First-principles data

With PBEsol, we obtain for BaLaLuO2 in Pmmn ((2+2) SL) an electronic density of states near the Fermi level (within about 0.4 eV) of 0.840 states/eV per atom.

Calculations on ZrTiV2S8 in C2/m with r2SCAN+D3(BJ) yield an electronic density of states near the Fermi level (within about 0.4 eV) of 0.395 states/eV per atom, a spin polarisation of the electronic states near the Fermi level of 81.08 %, a frequency of the highest optical mode at Γ in the computed cell of 365.1 cm-1 and a maximum atom-resolved spin moment of 1.169 Bohr magnetons.

Calculations on Y3As2Bi in P-3m1 with r2SCAN-L yield an electronic density of states near the Fermi level (within about 0.4 eV) of 0.167 states/eV per atom.

Calculations on InGaAl2N3As in Pm with LDA yield an electronic density of states near the Fermi level (within about 0.4 eV) of 0.119 states/eV per atom.

Calculations on a neutral missing Hf atom in Sc4HfN4 in R-3m (calculated in a cell of 36 atoms) with r2SCAN-L yield an electronic density of states near the Fermi level (within about 0.4 eV) of 0.315 states/eV per atom.

With HSE06, we obtain for a neutral missing Cu atom in LaPtCu4 in F-43m (calculated in a cell of 24 atoms) an electronic density of states near the Fermi level (within about 0.4 eV) of 0.375 states/eV per atom.

With HSE06, we obtain for AmSb in R-3m an electronic density of states near the Fermi level (within about 0.4 eV) of 0.785 states/eV per atom and a maximum atom-resolved spin moment of 6.424 Bohr magnetons.

Calculations on Ca3V2O7 in I4/mmm with PBEsol yield an electronic density of states near the Fermi level (within about 0.4 eV) of 0.288 states/eV per atom, a spin polarisation of the electronic states near the Fermi level of 2.05 % and a maximum atom-resolved spin moment of 0.063 Bohr magnetons.